## Co3NiSi8 in No. 221
DFT-PBE results
remark: doubtful
energy of mixing from CoSi2 and NiSi2 in the Fm-3m structure: -21.65 meV/atom